Simulation summary

* orthorhombic Cd4SeS3 [Pmn21]: r2SCAN Fröhlich coupling constant αh 1.3, electron Fröhlich coupling constant 0.51
* ZnAl2O4 spinel [Fd-3m]: r2SCAN Fröhlich coupling constant αh 3.5, electron Fröhlich coupling constant 1.5
* rhombohedral GaAl3O6 [R-3]: r2SCAN Fröhlich coupling constant αh 5.0, electron Fröhlich coupling constant 1.6
* Ga4AsP3 [P-43m]: r2SCAN Fröhlich coupling constant αh 0.19, electron Fröhlich coupling constant 0.17
* tetragonal Zr2TiO6 [P42/mnm]: r2SCAN Fröhlich coupling constant αh 3.1, electron Fröhlich coupling constant 4.1
* orthorhombic MgZn3O4 [Pmn21]: r2SCAN Fröhlich coupling constant αh 3.0, electron Fröhlich coupling constant 0.95